Simulation summary

NiAl₂Cr₃S₈ (#160)
functional: r²SCAN
bulk over shear modulus: 1.92
longitudinal sound speed: 6.71 km/s
transverse sound speed: 3.72 km/s
mean sound speed: 4.14 km/s
Debye temperature: 476 K
minimum lattice thermal conductivity: 1.2 W/(m K)

Na₃SrEu₂BiSb₂ (#38)
functional: r2SCAN+rVV10
quadrupole coupling size (Eu): 234 MHz
highest NQR line (Eu): 70.2 MHz
field gradient Vzz (Bi): -22.0 ×10²¹ V/m²
field gradient's asymmetry (Bi): 0.14
quadrupole coupling size (Bi): 225 MHz
highest NQR line (Bi): 37.4 MHz

Li₂CeUF₈ (#82)
functional: r2SCAN+U shifted to the HSE06 gap
refractive index at long wavelengths: 1.56
electronic permittivity: 2.43
refractive index at 589 nm: 1.60
birefringence at long wavelengths: 0.051
birefringence at 589 nm: 0.090
onset of direct absorption at 1 per μm: 2.64 eV

NaSnSe₂ (#2), spin polarisation off
functional: r²SCAN
volume: 30.4 Å³/atom